Computed values

We ran r2SCAN meta-GGA on UPuN2 in R-3m and found that its intensity reflection coefficient at 450 nm is 36 %, its intensity reflection coefficient at 550 nm is 44 %, its intensity reflection coefficient at 633 nm is 41 % and its intensity reflection coefficient at 650 nm is 41 %.
When Pd5PtGa2 in Pbam is calculated with r2SCAN meta-GGA, the intensity reflection coefficient at 450 nm is 62 %, the intensity reflection coefficient at 550 nm is 65 %, the intensity reflection coefficient at 633 nm is 62 % and the intensity reflection coefficient at 650 nm is 62 %.
When TiCuZn2 in P4/mmm is calculated with r2SCAN meta-GGA, the intensity reflection coefficient at 450 nm is 48 %, the intensity reflection coefficient at 550 nm is 46 %, the intensity reflection coefficient at 633 nm is 50 % and the intensity reflection coefficient at 650 nm is 50 %.
We ran r2SCAN meta-GGA on Hf6ZrTi in Amm2 and found that its intensity reflection coefficient at 450 nm is 56 %, its intensity reflection coefficient at 550 nm is 60 %, its intensity reflection coefficient at 633 nm is 57 % and its intensity reflection coefficient at 650 nm is 56 %.
When Sc6P2O in P21/c is calculated with r2SCAN meta-GGA, the intensity reflection coefficient at 450 nm is 33 %, the intensity reflection coefficient at 550 nm is 41 %, the intensity reflection coefficient at 633 nm is 45 % and the intensity reflection coefficient at 650 nm is 46 %.
We ran r2SCAN meta-GGA on Sr2ZnGa2 in C2/m and found that its intensity reflection coefficient at 450 nm is 49 %, its intensity reflection coefficient at 550 nm is 48 %, its intensity reflection coefficient at 633 nm is 51 % and its intensity reflection coefficient at 650 nm is 51 %.
We ran r2SCAN meta-GGA on LaZn11 in I41/amd and found that its intensity reflection coefficient at 450 nm is 68 %, its intensity reflection coefficient at 550 nm is 71 %, its intensity reflection coefficient at 633 nm is 70 % and its intensity reflection coefficient at 650 nm is 69 %.
We ran r2SCAN meta-GGA on Sr3Rh4Ga2 in C2/m and found that its intensity reflection coefficient at 450 nm is 51 %, its intensity reflection coefficient at 550 nm is 49 %, its intensity reflection coefficient at 633 nm is 50 % and its intensity reflection coefficient at 650 nm is 51 %.
When Ta2MoCo9 in P4/mmm is calculated with r2SCAN meta-GGA, the intensity reflection coefficient at 450 nm is 65 %, the intensity reflection coefficient at 550 nm is 66 %, the intensity reflection coefficient at 633 nm is 65 % and the intensity reflection coefficient at 650 nm is 65 %.
We ran r2SCAN meta-GGA on Ca2Pt3Ge2 in C2/m and found that its intensity reflection coefficient at 450 nm is 43 %, its intensity reflection coefficient at 550 nm is 44 %, its intensity reflection coefficient at 633 nm is 52 % and its intensity reflection coefficient at 650 nm is 53 %.
When Ca5Zn2Bi5 in C2/m is calculated with r2SCAN+rVV10, the intensity reflection coefficient at 450 nm is 51 %, the intensity reflection coefficient at 550 nm is 49 %, the intensity reflection coefficient at 633 nm is 48 % and the intensity reflection coefficient at 650 nm is 48 %.
When Ag3ZnGa6 in P-3m1 is calculated with r2SCAN meta-GGA, the intensity reflection coefficient at 450 nm is 82 %, the intensity reflection coefficient at 550 nm is 82 %, the intensity reflection coefficient at 633 nm is 83 % and the intensity reflection coefficient at 650 nm is 82 %.
We ran r2SCAN+rVV10 on RhSe4 in P21/c and found that its intensity reflection coefficient at 450 nm is 42 %, its intensity reflection coefficient at 550 nm is 45 %, its intensity reflection coefficient at 633 nm is 42 % and its intensity reflection coefficient at 650 nm is 42 %.
We ran r2SCAN meta-GGA on SrAu6Ge2 in C2/m and found that its intensity reflection coefficient at 450 nm is 53 %, its intensity reflection coefficient at 550 nm is 59 %, its intensity reflection coefficient at 633 nm is 63 % and its intensity reflection coefficient at 650 nm is 63 %.
We ran r2SCAN meta-GGA on LaRuGeSi2 in I4mm and found that its intensity reflection coefficient at 450 nm is 49 %, its intensity reflection coefficient at 550 nm is 52 %, its intensity reflection coefficient at 633 nm is 56 % and its intensity reflection coefficient at 650 nm is 55 %.
We ran r2SCAN meta-GGA on HfMnCo2 in Fm-3m and found that its intensity reflection coefficient at 450 nm is 52 %, its intensity reflection coefficient at 550 nm is 49 %, its intensity reflection coefficient at 633 nm is 50 % and its intensity reflection coefficient at 650 nm is 50 %.
We ran r2SCAN meta-GGA on CaNiGa2 in Cmcm and found that its intensity reflection coefficient at 450 nm is 46 %, its intensity reflection coefficient at 550 nm is 46 %, its intensity reflection coefficient at 633 nm is 55 % and its intensity reflection coefficient at 650 nm is 57 %.
When Mg3Ni4P4 in Immm is calculated with r2SCAN meta-GGA, the intensity reflection coefficient at 450 nm is 37 %, the intensity reflection coefficient at 550 nm is 41 %, the intensity reflection coefficient at 633 nm is 43 % and the intensity reflection coefficient at 650 nm is 43 %.
We ran r2SCAN meta-GGA on Ca2YPt2 in P4/mbm and found that its intensity reflection coefficient at 450 nm is 45 %, its intensity reflection coefficient at 550 nm is 47 %, its intensity reflection coefficient at 633 nm is 53 % and its intensity reflection coefficient at 650 nm is 53 %.
We ran r2SCAN meta-GGA on La2MgCSb in P4/mmm and found that its intensity reflection coefficient at 450 nm is 37 %, its intensity reflection coefficient at 550 nm is 36 %, its intensity reflection coefficient at 633 nm is 32 % and its intensity reflection coefficient at 650 nm is 31 %.
We ran r2SCAN meta-GGA on Pd12CuIn3 in P4/mmm and found that its intensity reflection coefficient at 450 nm is 58 %, its intensity reflection coefficient at 550 nm is 61 %, its intensity reflection coefficient at 633 nm is 63 % and its intensity reflection coefficient at 650 nm is 63 %.
We ran r2SCAN meta-GGA on La3IrPt2Ga3 in P-62m and found that its intensity reflection coefficient at 450 nm is 44 %, its intensity reflection coefficient at 550 nm is 47 %, its intensity reflection coefficient at 633 nm is 49 % and its intensity reflection coefficient at 650 nm is 49 %.
We ran r2SCAN meta-GGA on CaNiIrGa2 in I-4m2 and found that its intensity reflection coefficient at 450 nm is 47 %, its intensity reflection coefficient at 550 nm is 59 %, its intensity reflection coefficient at 633 nm is 56 % and its intensity reflection coefficient at 650 nm is 55 %.
We ran r2SCAN meta-GGA on Ni5B2 in C2/c and found that its intensity reflection coefficient at 450 nm is 45 %, its intensity reflection coefficient at 550 nm is 54 %, its intensity reflection coefficient at 633 nm is 61 % and its intensity reflection coefficient at 650 nm is 62 %.
We ran r2SCAN meta-GGA on Zn8Si in I4/mmm and found that its intensity reflection coefficient at 450 nm is 77 %, its intensity reflection coefficient at 550 nm is 82 %, its intensity reflection coefficient at 633 nm is 89 % and its intensity reflection coefficient at 650 nm is 90 %.
When Mg3Cu4Al2 in C2/m is calculated with r2SCAN meta-GGA, the intensity reflection coefficient at 450 nm is 55 %, the intensity reflection coefficient at 550 nm is 68 %, the intensity reflection coefficient at 633 nm is 79 % and the intensity reflection coefficient at 650 nm is 80 %.
When La2Ru2GaSn in Cm is calculated with r2SCAN meta-GGA, the intensity reflection coefficient at 450 nm is 45 %, the intensity reflection coefficient at 550 nm is 52 %, the intensity reflection coefficient at 633 nm is 50 % and the intensity reflection coefficient at 650 nm is 49 %.
When CaZr2Rh3 in P4/mmm is calculated with r2SCAN meta-GGA, the intensity reflection coefficient at 450 nm is 39 %, the intensity reflection coefficient at 550 nm is 40 %, the intensity reflection coefficient at 633 nm is 44 % and the intensity reflection coefficient at 650 nm is 46 %.
We ran r2SCAN meta-GGA on Y3MgRhIr2Zn2 in Amm2 and found that its intensity reflection coefficient at 450 nm is 58 %, its intensity reflection coefficient at 550 nm is 55 %, its intensity reflection coefficient at 633 nm is 56 % and its intensity reflection coefficient at 650 nm is 57 %.
We ran r2SCAN meta-GGA on Ca2Pd2P in C2/c and found that its intensity reflection coefficient at 450 nm is 46 %, its intensity reflection coefficient at 550 nm is 44 %, its intensity reflection coefficient at 633 nm is 48 % and its intensity reflection coefficient at 650 nm is 48 %.
We ran r2SCAN meta-GGA on Ag6InGa8 in R-3 and found that its intensity reflection coefficient at 450 nm is 78 %, its intensity reflection coefficient at 550 nm is 78 %, its intensity reflection coefficient at 633 nm is 78 % and its intensity reflection coefficient at 650 nm is 78 %.
When La2PdCu3Zn4 in P-4m2 is calculated with r2SCAN meta-GGA, the intensity reflection coefficient at 450 nm is 54 %, the intensity reflection coefficient at 550 nm is 65 %, the intensity reflection coefficient at 633 nm is 72 % and the intensity reflection coefficient at 650 nm is 72 %.